Simulation summary

Calculations on Cd3Al3Sb3SO2 (Cm) with HSE06 hybrid DFT yield a unit cell volume of 576.1 Å³ and a number of atoms in the cell of 24.
Calculations on PtSe (P4_2/mmc) with r2SCAN meta-GGA yield a unit cell volume of 86.60 Å³ and a number of atoms in the cell of 4.
Calculations on Ag2CuC3N3Se2S (Cm) with DFT-LDA yield a unit cell volume of 494.9 Å³, a number of formula units Z of 2 and a volume per atom of 20.62 Å³.
Calculations on SrBa2B2O6 (C2/m) with DFT (PBEsol) yield a unit cell volume (22 atoms) of 316.0 Å³.
With RPBE+D3, we obtain for Ga4TeSe3 (P3m1) a unit cell volume of 215.7 Å³, a number of formula units Z of 1 and a volume per atom of 26.96 Å³.
With PET-OMat-S (machine-learned potential), we obtain for Ti2Zr3N5 (I4/mmm) a unit cell volume of 225.4 Å³, a number of formula units Z of 2 and a volume per atom of 11.27 Å³.
Calculations on Zn5MnZrHf5 (Imm2) with SevenNet-0 (machine-learned potential) yield a unit cell volume of 428.0 Å³ and a number of atoms in the cell of 24.
Calculations on TaBiSn2O6 (Amm2) with DFT (PBEsol) yield a unit cell volume of 323.0 Å³ and a number of atoms in the cell of 20.
With DFT (PBE), we obtain for Al5Nb (R-3c) a unit cell volume (hexagonal axes) of 590.2 Å³, a number of formula units Z of 6 and a volume per atom of 16.39 Å³.
With r²SCAN+rVV10, we obtain for Fe3V2Ta (P4/mmm) a unit cell volume of 73.14 Å³, a number of atoms in the cell of 6 and a volume per atom of 12.19 Å³.
With r2SCAN meta-GGA, we obtain for PdLaMgSi2 (I-4m2) a unit cell volume of 193.4 Å³ and a number of atoms in the cell of 10.
Calculations on CaAgP (P63/mmc) with r²SCAN+rVV10 yield a unit cell volume of 123.1 Å³ and a number of formula units Z of 2.
Calculations on Ga3Ti2 (P4/m) with r2SCAN meta-GGA yield a unit cell volume of 154.8 Å³, a number of atoms in the cell of 10 and a volume per atom of 15.48 Å³.
Calculations on InCs2Sb (P2_1/m) with AM05 yield a unit cell volume (Z = 2) of 386.0 Å³ and a volume per atom of 48.25 Å³.
With r²SCAN+rVV10, we obtain for CdAsBr2 (P-3m1) a unit cell volume of 221.2 Å³ and a number of atoms in the cell of 8.
Calculations on LiCs2Sb (Cmcm) with PET-OMat-S (machine-learned potential) yield a unit cell volume of 716.2 Å³ and a number of atoms in the cell of 16.
Calculations on MoW3O12 (P4) with DFT (PBE) yield a unit cell volume (16 atoms) of 226.8 Å³.
Calculations on CaMo(PO4)2 (C2/m) with r²SCAN+U yield a unit cell volume (Z = 2) of 301.2 Å³ and a volume per atom of 12.55 Å³.
With r2SCAN meta-GGA, we obtain for Ag6Te2Se (C2/m) a unit cell volume (18 atoms) of 424.3 Å³.
With DFT (PBE), we obtain for MgAuN (F-43m) a unit cell volume (12 atoms) of 174.3 Å³.
Calculations on Bi4Pd5CoSe4 (C2) with r2SCAN meta-GGA yield a unit cell volume (28 atoms) of 614.6 Å³.
With r²SCAN+U, we obtain for Mn2AsO6 (P321) a unit cell volume (Z = 3) of 260.0 Å³.
Calculations on MoTaN2 (P6_3/mmc) with r2SCAN meta-GGA yield a unit cell volume (8 atoms) of 83.19 Å³ and a volume per atom of 10.40 Å³.
With DFT (PBE), we obtain for AlMn2O4 (Imma) a unit cell volume of 297.0 Å³ and a number of atoms in the cell of 28.
Calculations on Ba2OTe (P3m1) with DFT (PBE) yield a unit cell volume of 161.7 Å³ and a number of formula units Z of 1.
With HISS, we obtain for NiCoZr2 (P2_1/m) a unit cell volume (8 atoms) of 128.0 Å³ and a volume per atom of 15.99 Å³.
With revPBE, we obtain for Ti2LaCaO6 (Fm-3m) a unit cell volume of 492.2 Å³ and a number of atoms in the cell of 40.
Calculations on GaBa4Si3 (Pmm2) with r2SCAN meta-GGA yield a unit cell volume of 261.4 Å³ and a number of formula units Z of 1.
Calculations on CdPb3S3Se (R3m) with optB86b-vdW yield a unit cell volume (hexagonal axes) of 608.1 Å³ and a number of formula units Z of 3.
Calculations on In2BaI6 (R3) with r²SCAN+rVV10 yield a unit cell volume (hexagonal axes) of 1249 Å³ and a number of formula units Z of 3.
Calculations on InBiSe3 (R3m) with r2SCAN meta-GGA yield a unit cell volume (hexagonal axes) of 424.9 Å³ and a number of formula units Z of 3.
Calculations on calcite-type ferric borate with MACE-MPA-0 (machine-learned potential) (remark: not the ground state) yield a unit cell volume (hexagonal axes) of 279.0 Å³ and a number of atoms in the cell of 30.